DFT (r2SCAN) run on Ti3Mn8Ga in #8 finished: smallest manganese–manganese separation d_min = 2.37 Å, NN Ti–Mn separation = 2.77 Å, NN Mn–Ga separation = 2.80 Å
DFT (r2SCAN) run on Ba2Zn4Ga3Si in #115 finished: NN Zn–Ga separation = 2.62 Å, NN Zn–Si separation = 2.62 Å, NN Ba–Zn separation = 3.42 Å
r2SCAN+U run on Cs3K3CoF8 in C2/m finished: NN Co–F separation = 2.10 Å, NN K–F separation = 2.61 Å, NN Cs–F separation = 2.91 Å
r2SCAN+rVV10 run on Au2InGaTe4 in I-4 finished: NN Ga–Te separation = 2.65 Å, NN Au–Te separation = 2.71 Å, NN In–Te separation = 2.81 Å
r2SCAN+rVV10 run on C8H13N3O5 in P21 finished: NN H–O separation = 0.98 Å, NN H–N separation = 1.04 Å, NN C–H separation = 1.09 Å, NN C–O separation = 1.22 Å, NN C–N separation = 1.36 Å
DFT (r2SCAN) run on Hf3Mn2Ga in #123 finished: NN Hf–Mn separation = 2.67 Å, NN Hf–Ga separation = 2.87 Å
r2SCAN+rVV10 run on HgMn4S8 in P-1 finished: NN Mn–S separation = 2.30 Å, NN Hg–S separation = 2.40 Å
r2SCAN+rVV10 run on C22H24Cd2N6O14 in #2 finished: NN H–O separation = 0.97 Å, NN H–C separation = 1.08 Å, NN C–O separation = 1.25 Å, NN N–C separation = 1.32 Å, smallest carbon–carbon separation d_min = 1.39 Å, NN Cd–O separation = 2.27 Å
r2SCAN+rVV10 run on Be(H2PO2)2 in P41212 finished: NN H–P separation = 1.40 Å, NN P–O separation = 1.51 Å, NN Be–O separation = 1.61 Å
DFT (r2SCAN) run on Ti6Pd5Cu in Immm finished: NN Ti–Pd separation = 2.72 Å, NN Ti–Cu separation = 2.75 Å
r2SCAN+U run on Bi2NiO6 in #58 finished: NN Ni–O separation = 1.99 Å, NN Bi–O separation = 2.08 Å
DFT (r2SCAN) run on Sr2RhPdSn4 in #38 finished: NN Rh–Sn separation = 2.75 Å, NN Pd–Sn separation = 2.78 Å, NN Sr–Rh separation = 3.22 Å, NN Sr–Pd separation = 3.24 Å
DFT (r2SCAN) run on Ca2Pd4Ga5 in #69 finished: NN Pd–Ga separation = 2.54 Å, NN Ca–Pd separation = 3.09 Å
r2SCAN+U run on NiMn2(PO4)3 in #5 finished: NN P–O separation = 1.50 Å, NN Mn–O separation = 1.84 Å, NN Ni–O separation = 2.05 Å
r2SCAN+U run on K2CeGe2O6 in #12 finished: NN Ge–O separation = 1.76 Å, NN Ce–O separation = 2.24 Å, NN K–O separation = 2.81 Å
DFT (r2SCAN) run on Na3BP2O8 in C2/c finished: NN B–O separation = 1.46 Å, NN P–O separation = 1.50 Å, NN Na–O separation = 2.24 Å